Simulation summary

cubic dysprosium oxide, substitutional Mg on the Dy site (Mg_Dy), 8a position (0, 0, 0), optimal growth conditions for forming this defect by r2SCAN with HSE06 band edges (remark: further charges may be stable) -> formation energy at the VBM for charge state +1 1.85 eV, formation energy at the VBM for charge state 0 2.29 eV, formation energy at the VBM for charge state -1 3.44 eV
ordered Mg0.5Cd0.5Te in I-42d, tetragonal, substitutional Dy on the Cd site (Dy_Cd), under the most favorable growth conditions for the defect by r2SCAN+rVV10 with HSE06 band edges -> formation energy at the VBM for charge state +1 -0.24 eV, formation energy at the VBM for charge state -1 4.27 eV, formation energy at the VBM for charge state -2 7.63 eV
cubic BaZrO3 in Pm-3m, N on O's site, in the growth that favours it most by r2SCAN with HSE06 band edges -> formation energy at the VBM for charge state +3 -2.21 eV, formation energy at the VBM for charge state 0 1.89 eV, formation energy at the VBM for charge state -1 3.77 eV
BaAg2SnSe4 in I222, F on Se's site, in the growth that favours it most by r2SCAN+rVV10 with HSE06 band edges -> formation energy at the VBM for charge state +1 1.95 eV, formation energy at the VBM for charge state 0 1.98 eV, formation energy at the VBM for charge state -1 2.01 eV
ScSb3Te6 in R-3m, rhombohedral, native Sc interstitial (Sc_i), under the most favorable growth conditions for the defect by r2SCAN+rVV10 with HSE06 band edges (remark: further charges may be stable) -> formation energy at the VBM for charge state +3 0.16 eV, formation energy at the VBM for charge state +2 1.03 eV
ordered ZnTe0.5Se0.5 in R3m, rhombohedral, substitutional F on the Te site (F_Te), under the most favorable growth conditions for the defect by r2SCAN+rVV10 with HSE06 band edges -> formation energy at the VBM for charge state +1 0.53 eV, formation energy at the VBM for charge state -1 2.98 eV
BeGeN2 in I-42d, tetragonal, native Ge interstitial (Ge_i), host decomposition products as atomic reservoirs by r2SCAN with HSE06 band edges -> formation energy at the VBM for charge state +2 4.09 eV, formation energy at the VBM for charge state +1 7.86 eV, formation energy at the VBM for charge state 0 10.65 eV, formation energy at the VBM for charge state -1 14.32 eV
La2Si2O7 in C2/m, Mg on La's site, in the growth that favours it most by r2SCAN with HSE06 band edges (remark: further charges may be stable) -> formation energy at the VBM for charge state 0 2.37 eV, formation energy at the VBM for charge state -1 4.01 eV
chalcopyrite-type zinc germanium phosphide, substitutional O on the P site (O_P), under the most favorable growth conditions for the defect by r2SCAN with HSE06 band edges -> formation energy at the VBM for charge state +1 1.29 eV, formation energy at the VBM for charge state 0 2.07 eV, formation energy at the VBM for charge state -1 3.00 eV
Ba4Ti3O10 in Fmm2, interstitial O, in the growth that favours it most by r2SCAN with HSE06 band edges -> formation energy at the VBM for charge state +1 1.97 eV, formation energy at the VBM for charge state 0 2.01 eV, formation energy at the VBM for charge state -1 4.47 eV
low-temperature Ru2Ge3, substitutional Si on the Ge site (Si_Ge), defect on 8d at 0.17, 0.07, 0.59, under the growth conditions where it forms most easily by r2SCAN with HSE06 band edges -> formation energy at the VBM for charge state 0 0.04 eV
CaMg3SiN4 in I41/a, Mg vacancy, site 16f at 0.02 0.09 0.06, in the growth that favours it most by r2SCAN with HSE06 band edges -> formation energy at the VBM for charge state +4 1.65 eV, formation energy at the VBM for charge state +1 3.44 eV, formation energy at the VBM for charge state -1 4.97 eV
monoclinic zirconia, substitutional S on the O site (S_O), 4e site, x = 0.43, y = 0.17, z = 0.66, in the growth limit that most favours the defect by r2SCAN with HSE06 band edges (remark: further charges may be stable) -> formation energy at the VBM for charge state +4 -4.87 eV, formation energy at the VBM for charge state +3 -3.13 eV, formation energy at the VBM for charge state +2 -1.87 eV, formation energy at the VBM for charge state +1 0.42 eV, formation energy at the VBM for charge state 0 2.09 eV, formation energy at the VBM for charge state -1 7.37 eV
Sr2SnS4 in Ama2, orthorhombic, Sn-site vacancy (V_Sn), under the most favorable growth conditions for the defect by r2SCAN+rVV10 with HSE06 band edges (remark: further charges may be stable) -> formation energy at the VBM for charge state -3 9.69 eV, formation energy at the VBM for charge state -4 12.41 eV
CdP2 in I4122, S on P's site, in the growth that favours it most by r2SCAN with HSE06 band edges -> formation energy at the VBM for charge state +1 0.52 eV, formation energy at the VBM for charge state 0 1.86 eV, formation energy at the VBM for charge state -1 3.60 eV
ordered Mg0.5Zn0.5Se in Pmn2_1, orthorhombic, native Se interstitial (Se_i), under the most favorable growth conditions for the defect by r2SCAN+rVV10 with HSE06 band edges -> formation energy at the VBM for charge state +1 1.43 eV, formation energy at the VBM for charge state 0 1.89 eV, formation energy at the VBM for charge state -1 4.76 eV, formation energy at the VBM for charge state -2 7.77 eV
NaVO2F2 in P2_1, monoclinic, substitutional N on the O site (N_O), 2a position (0.41, 0.51, 0.86), optimal growth conditions for forming this defect by r2SCAN with HSE06 band edges (remark: further charges may be stable) -> formation energy at the VBM for charge state +1 1.55 eV
zinc blende ZnTe, substitutional As on the Te site (As_Te), under the most favorable growth conditions for the defect by r2SCAN+rVV10 with HSE06 band edges -> formation energy at the VBM for charge state +1 1.45 eV, formation energy at the VBM for charge state 0 0.93 eV, formation energy at the VBM for charge state -1 1.00 eV
IrSbS in Pbca, orthorhombic, substitutional As on the S site (As_S), under the most favorable growth conditions for the defect by r2SCAN with HSE06 band edges -> formation energy at the VBM for charge state -1 1.62 eV
Bi3Al5O12 in Ia-3d, cubic, substitutional Cr on the Al site (Cr_Al), defect on 24d at 0.38, 0, 0.25, under the growth conditions where it forms most easily by r2SCAN with HSE06 band edges (remark: further charges may be stable) -> formation energy at the VBM for charge state +3 -3.06 eV, formation energy at the VBM for charge state +2 -2.18 eV, formation energy at the VBM for charge state +1 -0.99 eV, formation energy at the VBM for charge state 0 1.54 eV, formation energy at the VBM for charge state -1 4.47 eV, formation energy at the VBM for charge state -2 8.36 eV
Pb2(SO4)F2 (lead fluoride sulfate) in C2/c, monoclinic, substitutional N on the O site (N_O), Wyckoff site 8f, x = 0.09, y = 0.36, z = 0.29, optimal growth conditions for forming this defect by r2SCAN with HSE06 band edges -> formation energy at the VBM for charge state +1 2.94 eV, formation energy at the VBM for charge state 0 3.61 eV, formation energy at the VBM for charge state -1 4.93 eV
monoclinic barium magnesium disilicate, O-site vacancy (V_O), Wyckoff site 8f, x = 0.2, y = 0.16, z = 0.77, optimal growth conditions for forming this defect by r2SCAN with HSE06 band edges (remark: further charges may be stable) -> formation energy at the VBM for charge state -1 7.54 eV, formation energy at the VBM for charge state -2 14.29 eV
Be2SnSiAs4 in I-4, tetragonal, substitutional P on the Si site (P_Si), under the most favorable growth conditions for the defect by r2SCAN with HSE06 band edges (remark: further charges may be stable) -> formation energy at the VBM for charge state +1 0.46 eV, formation energy at the VBM for charge state 0 1.42 eV
Sr3P6O6N8 in P-3, trigonal, substitutional Si on the N site (Si_N), Wyckoff 6g, x = 0.03, y = 0.33, z = 0.39, equilibrium with the decomposition phases by r2SCAN with HSE06 band edges -> formation energy at the VBM for charge state +3 2.33 eV, formation energy at the VBM for charge state +2 2.88 eV, formation energy at the VBM for charge state +1 4.01 eV, formation energy at the VBM for charge state 0 6.59 eV, formation energy at the VBM for charge state -1 9.72 eV